DFT results

HSE06+D3(BJ) predicts that urea phase IV (CH₄N₂O) (under 1 GPa) (remark: doubtful: it relaxed to a cell whose proportions differ from the given one's by over 8%) has a frequency of the lowest Γ-point optical mode (negative values denote imaginary frequencies) of 105.0 cm^-1.

r²SCAN predicts that the Mg-Au compound MgAu₃ in Cmcm, orthorhombic has a volume-specific absorption cross-section σ_abs/V of a small sphere in H₂O (400–700 nm) of 25 μm²/μm³ and a volume-specific absorption cross-section σ_abs/V of a small sphere in H₂O (700–1350 nm) of 1.8 μm²/μm³.

r²SCAN predicts that the scandium copper carbide Sc₈CuC₄ in I4/m, tetragonal has an interband contribution to ε2 at 3 eV of 9.7 and an interband contribution to ε2 at 5 eV of 7.1.

PBEsol gives La6MoO12 in R-3 a G_Hill of 53.84 GPa, a Hill Young's modulus EH of 142.2 GPa, an elastic modulus C11 of 205.2 GPa, an elastic modulus C12 of 107.3 GPa and an elastic modulus C13 of 87.75 GPa.

r²SCAN predicts that BaCdOTe in P6₃mc, hexagonal has a ρ of 5.737 g/cm3, a mean NN distance of 2.437 Å, a lattice constant a of 4.454 Å, a lattice constant c of 13.26 Å and a mean distance between the tellurium site and the 3 closest atoms of 2.826 Å.

HSE06 + spin-orbit coupling gives holes in CsCa(CO₃)F in P6̄2m, hexagonal (remark: The holes are so heavy that they may hop rather than move in bands, which the calculation assumes) a 300 K Seebeck coefficient when doped to 1e+18 carriers per cubic centimeter of 688 μV K⁻¹, a 300 K Seebeck coefficient when doped to 1e+19 carriers per cubic centimeter of 489 μV K⁻¹, a 300 K Seebeck coefficient when doped to 1e+20 carriers per cubic centimeter of 292 μV K⁻¹ and a 300 K Seebeck coefficient when doped to 1e+21 carriers per cubic centimeter of 100 μV K⁻¹.

SCAN predicts that the cesium silver oxide CsAgO₂ in Pmmm, orthorhombic has an average electron effective mass of 0.88 m_0.

r²SCAN predicts that the Ag-Zn-Ga compound AgZn₃Ga₃ in P6₃/m, hexagonal has a DOS at EF of 0.32 per eV per atom.

HSE06 gives C₁₂H₃₂Br₂CuO₁₀ in P1̄, triclinic a theoretical energy gap of 3.20 eV.

HSE12+SOC predicts that ScGe₂SbSe₄S in Cm, monoclinic has a harmonic average of the effective mass of holes over crystal directions of 0.176 m_0.

PBEsol predicts that the Cr-Mn-Ni compound CrMn₂Ni in Fm3̄m, cubic (remark: doubtful; without LO-TO splitting) has a highest Γ-point phonon frequency of 259 cm^-1.

r²SCAN predicts that the Rh-Ga-Al compound RhGaAl₂ in Cmcm, orthorhombic has a lightness in the CIE L*a*b* color space of 77, a CIELAB a* (+ red, − green) of 2, a colour coordinate b* of 0.00 and a chroma C* of 2.

r²SCAN gives the Mn-Au compound MnAu₂ in Pnma, orthorhombic a formation enthalpy of -0.25 eV atom⁻¹.

r²SCAN predicts that the rubidium barium plutonium oxide RbBa₂PuO₆ in P2₁/c, monoclinic has a saturation magnetisation μ_0M_s of 0.063 T.

WC predicts that Cs2NaVI6 in P-3m1 has a spin polarization P close to the Fermi level of 100 % and a largest local spin magnetic moment μ_spin of 1.992 Bohr magnetons.

r²SCAN with HSE06 band edges gives Tb replacing Cu in sulvanite-type copper tantalum sulfide a zero-phonon line energy E_ZPL for capture of an electron by the defect with charge +2 of 1.72 eV, a lattice relaxation energy for electron capture by the +2 charge state of 0.16 eV, an average phonon energy for electron capture in charge state +2 of 29 meV, a Huang–Rhys factor S (lower bound, electron capture, q = +2) of 5.5, a classical nonradiative multiphonon (NMP) barrier for electron capture in charge state +2 of 3.80 eV and a PL peak position for radiative electron capture by the +2 charge state of 1.56 eV.